First-principles data

At the GGA-PBEsol level, Y₄Sb₃Se in Cmmm shows a ρ of 6.09 g/cc, an energy above the lowest-energy combination of other phases of 4 meV per atom and a N(E_F) of 0.24 per eV per atom.

At the HSE level, K2GaYO4 in P2/m shows a ρ of 4.427 g/cc, a mean NN distance of 2.260 Å, a unit-cell edge length a of 5.590 Å, a cell length b of 3.291 Å, a lattice parameter c of 6.423 Å and a cell angle beta (conventional cell) of 107.2 degrees.

At the r²SCAN level, Pd3B2 in Pmn21 shows a ρ of 9.12 g/cc, an energy above the lowest-energy combination of other phases of 52 meV per atom, a cohesive energy of 5.13 eV per atom and a N(E_F) of 0.24 per eV per atom.

According to r2SCAN+rVV10, In₂O₃-doped SnO₂ glass (11.7 mol% In₂O₃) (remark: a learned potential made the glass) has a mass density of 6.663 g/cc, a modulus of elasticity in tension of 129.059 GPa, an average cation CN of 5.913, a bond length (mean) of 2.090 Å and a formation energy per atom of -1.750 eV per atom.

According to r2SCAN+rVV10, Bi₄Sb₃Te in P3̄m1 has a ρ of 8.21 g/cc, an energy above the lowest-energy combination of other phases of 7 meV per atom, a cohesive energy of 2.70 eV per atom and a N(E_F) of 0.14 per eV per atom.

According to r²SCAN, Sc₅Ag₄Si₆ in Immm has a ρ of 5.19 g/cc, an energy above the lowest-energy combination of other phases of 58 meV per atom, a cohesive energy of 4.49 eV per atom and a N(E_F) of 0.44 per eV per atom.

According to r²SCAN, BaAu₂Ni in R3̄m has a ρ of 10.17 g/cc, a mean NN distance of 2.799 Å, a unit-cell edge length a of 4.473 Å, a lattice parameter c of 16.67 Å and an average Au-site bond length (6 nearest neighbors) of 2.708 Å.

According to r2SCAN+rVV10, SnO₂–Al₂O₃–In₂O₃–Ga₂O₃ glass (50.7 mol% SnO₂, 23.9 mol% Al₂O₃, 14.9 mol% In₂O₃, 10.4 mol% Ga₂O₃) (remark: a learned potential made the glass) has a mass density of 5.60 g/cc.

At the r²SCAN level, Tm6MnSn2S14 in P3 shows a ρ of 5.95 g/cc and an energy above the lowest-energy combination of other phases of 54 meV per atom.

At the r2SCAN+rVV10 level, Se₃₁Te₂₈Ge₂₂As₁₉ glass (remark: a learned potential made the glass) shows a mass density of 4.82 g/cc.

According to r²SCAN, Mg₅In₂Ga in I4/mcm has a ρ of 3.99 g/cc, an energy above the lowest-energy combination of other phases of 43 meV per atom, a cohesive energy of 2.13 eV per atom and a N(E_F) of 0.42 per eV per atom.

According to GGA-PBEsol, UAuGa in P6₃/mmc has a ρ of 14.98 g/cc, a mean NN distance of 2.783 Å, a unit-cell edge length a of 4.786 Å, a lattice parameter c of 5.643 Å and an average Au-site bond length (11 nearest neighbors) of 2.959 Å.

At the r²SCAN level, Y₄CdPdAg₂ in P4/mmm (1/1 SL) shows a ρ of 6.909 g/cc, a mean NN distance of 3.114 Å, a unit-cell edge length a of 5.106 Å, a lattice parameter c of 7.284 Å, an average distance d_avg from Pd to the 8 nearest atoms of 3.091 Å and an average distance d_avg from Cd to the 8 nearest atoms of 3.183 Å.

At the r²SCAN level, Sc2AsS in R-3m shows a ρ of 4.27 g/cc, an energy above the lowest-energy combination of other phases of 6 meV per atom and a N(E_F) of 0.37 per eV per atom.

At the r2SCAN+rVV10 level, SnO₂-GeO₂-ZnO glass (molar ratio 80:14:6) (remark: a learned potential made the glass) shows a mass density of 6.14 g/cc.

At the r²SCAN level, CaAu2Ge2 in I4/mmm shows a ρ of 9.41 g/cc, an energy above the lowest-energy combination of other phases of 40 meV per atom, a cohesive energy of 3.79 eV per atom and a N(E_F) of 0.28 per eV per atom. Experiment gives it a density of 9.58 g/cm³ (ThCr2Si2 type, X-ray density, X-ray diffraction).

At the GGA-PBEsol level, TiV₃Mn₄ in C2/m shows a ρ of 7.453 g/cc, a mean NN distance of 2.444 Å, a unit-cell edge length a of 8.114 Å, a cell length b of 5.720 Å, a lattice parameter c of 9.035 Å and a cell angle beta (conventional cell) of 116.7 degrees.

According to r²SCAN, Sc₂Mg₆N in R3̄m has a ρ of 2.26 g/cc, an energy above the lowest-energy combination of other phases of 26 meV per atom, a cohesive energy of 3.04 eV per atom and a N(E_F) of 0.41 per eV per atom.

According to r²SCAN, rhombohedral tricalcium silicate in R3m has a ρ of 3.05 g/cc. As measured, Ca3SiO5 (R3m) has a density of 3.02 g/cm³ (hatrurite, X-ray density).

At the r2SCAN+U level, Cu₂ZnMnIn₂O₆ in Pm shows a ρ of 5.96 g/cc and an energy above the lowest-energy combination of other phases of 32 meV per atom.

At the r2SCAN+rVV10 level, ScCuIn₂ in Cmcm shows a ρ of 7.22 g/cc, an energy above the lowest-energy combination of other phases of 60 meV per atom, a cohesive energy of 3.75 eV per atom and a N(E_F) of 0.44 per eV per atom.

At the r2SCAN+rVV10 level, Y₂C₂Te in I4₁/amd shows a ρ of 5.56 g/cc, an energy above the lowest-energy combination of other phases of 45 meV per atom, a cohesive energy of 6.25 eV per atom and a N(E_F) of 0.29 per eV per atom.

At the r²SCAN level, Hg₂ReO₅ in P1̄ shows a ρ of 7.20 g/cc, an energy above the lowest-energy combination of other phases of 18 meV per atom and a cohesive energy of 4.00 eV per atom.

According to r2SCAN+rVV10, TlGeVO₅ in P3₁ has a ρ of 5.06 g/cc, an energy above the lowest-energy combination of other phases of 99 meV per atom and a cohesive energy of 5.14 eV per atom.

According to HSE, ordered Mg₀.₅Zn₀.₅S₀.₇₅Se₀.₂₅ in R3m has a ρ of 3.334 g/cc, a mean NN distance of 2.407 Å, a unit-cell edge length a of 3.967 Å, a lattice parameter c of 38.88 Å and an average Mg-site bond length (4 nearest neighbors) of 2.439 Å.

At the r2SCAN+rVV10 level, ZrO₂-TiO₂-HfO₂ glass (molar ratio 84:11:5) (remark: a learned potential made the glass) shows a mass density of 5.549 g/cc, a modulus of elasticity in tension of 139.664 GPa, an average cation CN of 6.480, a bond length (mean) of 2.114 Å and a formation energy per atom of -3.628 eV per atom.

According to r2SCAN+U+rVV10, LaFeSnO5 in P-1 has a ρ of 6.02 g/cc and an energy above the lowest-energy combination of other phases of 64 meV per atom.

At the r2SCAN+rVV10 level, ZrBe₂ in P6/mmm shows a ρ of 4.45 g/cc, an energy above the lowest-energy combination of other phases of 25 meV per atom, a cohesive energy of 4.77 eV per atom and a N(E_F) of 0.56 per eV per atom. Experimentally, it has a density of 4.429 g/cm³ (X-ray density).

At the r²SCAN level, Pt₃Se₂ in R32 shows a ρ of 13.11 g/cc, an energy above the lowest-energy combination of other phases of 242 meV per atom, a cohesive energy of 4.50 eV per atom and a N(E_F) of 0.42 per eV per atom.

At the r2SCAN+rVV10 level, AgInGeS₄ in I4̄ shows a ρ of 4.37 g/cc, an energy above the lowest-energy combination of other phases of 18 meV per atom and a cohesive energy of 3.65 eV per atom.

At the r2SCAN+rVV10 level, KCuUSe₃ in Cmcm shows a ρ of 6.14 g/cc, an energy above the lowest-energy combination of other phases of -50 meV per atom and a cohesive energy of 4.51 eV per atom.

At the r²SCAN level, FeNi₃ in P4/mmm shows a ρ of 8.88 g/cc.